Simulation summary

compound & space group & theory & remark & result \\
\hline
Sn2Al4IrCe & P4/mmm & HSE12s & another spin order may be lower & net magnetic moment per formula unit 0.85 μB \\
Mn2SeTe & P2/m & HSE06 & - & total magnetic moment 0.00 μB/formula unit \\
ScCo6Ge6 & P6/mmm & r²SCAN & the magnetic order is undecided & magnetic moment 0.00 μB per formula unit \\
SnCa3F4 & P4/mmm & r²SCAN+rVV10 & - & magnetic moment 0.00 μB/formula unit \\
CoFeSr2O6 & Fm-3m & LDA & - & total magnetic moment 5.33 μB per formula unit \\
ScIr2O6 & P-31m & r²SCAN & - & total magnetic moment per formula unit 0.00 μB \\
Al2Pt4Ni3 & C2/m & r²SCAN & - & net moment per formula unit 1.95 μB \\
Sr3TiFe2O9 & P4/mmm & PBEsol+SOC & - & magnetic moment per formula unit 6.75 μB \\
HfCoH6 & C2/c & r²SCAN & - & net magnetic moment 1.00 μB/formula unit \\
Bi2Cd & Pnnm & r²SCAN+rVV10 & - & net moment per formula unit 0.00 μB \\
Sr2RuHfO6 & P4/mmm & TPSS & another spin order may be lower & total spin moment 2.04 μB/formula unit \\
VTa2Ba3O9 & P-3m1 & r²SCAN & - & magnetic moment per formula unit 0.00 μB \\
V3Se & I-42m & r²SCAN & the magnetic order is undecided & total magnetic moment 0.37 μB/formula unit \\
RbBiO3 & Pm-3m & r²SCAN+rVV10 & - & magnetic moment 0.00 μB/formula unit \\
Cu3Au-type Ni3Mn & - & LDA & - & total magnetic moment per formula unit 4.87 μB \\
InNiGaF6 & P312 & r²SCAN+rVV10 & - & net moment per formula unit 2.00 μB \\
Fe2SiO4 & Pnma & LAK & in its own antiferromagnetic order & net moment per formula unit 0.00 μB \\
SnLiBr3 & R3c & r²SCAN+rVV10 & - & magnetic moment 0.00 μB per formula unit \\
ZrPb3O6 & R3 & r²SCAN & - & magnetic moment 0.00 μB/formula unit \\
ZnCu2Ce2 & C2/m & r²SCAN & the magnetic order is undecided & magnetic moment 2.27 μB/formula unit \\
Ru3Nb2Ge2 & R3m & r²SCAN & - & total magnetic moment 0.00 μB per formula unit \\
FePt (iron platinum) & R-3m & PBE & - & total spin moment per formula unit 3.18 μB \\
LiSc2Cr3O12C2 & R-3 & r²SCAN & the magnetic order is undecided & net magnetic moment 3.0 μB/formula unit \\
BiNi2GaO6 & R3 & vdW-DF-cx+U & doubtful: the run may have ended in a false, metastable or unconverged electronic or spin state; other calculations of this phase find no net moment & magnetic moment per formula unit 1.81 μB \\